Simulation summary

[r2SCAN meta-GGA] LiCdBi in F-43m, No. 216: net moment per formula unit = 0.00 μB
[r2SCAN+rVV10] β-TaON in P21/c: net moment per formula unit = 0.00 μB
[r2SCAN meta-GGA] HfSiS in P4/nmm, No. 129: total magnetic moment = 0.00 μB/formula unit
[r2SCAN meta-GGA] Hf2Re3Co in R-3m, No. 166: net magnetic moment = 2.0 μB per formula unit
[HSE06 hybrid DFT] MgBe2(PO4)2 in P-4, No. 81: total magnetic moment = 0.00 μB/formula unit
[TPSS] Nb2Fe in I4/mmm, No. 139: total magnetic moment per formula unit = 0.89 μB
[r2SCANh] La16AuIn15O48 in P-1, No. 2: net moment per formula unit = 0.00 μB
[r2SCAN meta-GGA] TiGeSi in Fdd2, No. 43: total spin moment = 0.00 μB per formula unit
[r2SCAN meta-GGA] Li2BrCl3 in R-3m, No. 166: net magnetic moment = 0.00 μB/formula unit
[r2SCAN+rVV10] Pb3PO2F7 in Pm: net magnetic moment = 0.00 μB per formula unit
[PBEsol+SOC] DyCuNiGe2 in I-4m2, No. 119 (remark: another spin order may be lower): magnetic moment per formula unit = 4.64 μB
[r2SCAN+rVV10] MgCd3Te4 in Amm2, No. 38: total magnetic moment per formula unit = 0.00 μB